Computed values

Li-Sr-Pd compound Li3SrPd (P2_1/m) | r²SCAN | cell volume: 233.5 Å³ | number of formula units Z: 2
beta-Ge3N4 (P63/m) | PBEsol | unit cell volume (Z = 2): 173.4 Å³ | volume per atom: 12.39 Å³